{"compound": "Zr4FeRh", "space_group": "I422", "method": "r2SCAN meta-GGA", "formation energy [eV per atom]": -0.28}